crystal, space group, theory, result
Y3Ag4ScS8, R-3m, r2SCAN+rVV10, "unit-cell volume (hexagonal axes, Z = 3) 990.7 Å³"
SrLa23V7O44(CO4), Pm, HSE06 hybrid DFT, unit-cell volume 1265 Å³; number of atoms in the cell 80
Ni3PdRu4Bi8, P-3m1, PET-OMat-S (machine-learned potential), unit-cell volume 334.8 Å³; number of atoms in the cell 16
YbAu2, Fd-3m, r2SCAN meta-GGA, unit-cell volume (Z = 8) 489.4 Å³